Computed values

According to DFT (r2SCAN), orthorhombic Zn3BN3 (space group Pnma, #62) has a total magnetic moment of 0.00 μB/formula unit.

At the hybrid DFT (HSE06) level, cubic GdMnCo4 (space group F-43m, #216) (remark: not the ground state) shows a total magnetic moment of 17.64 μB/formula unit.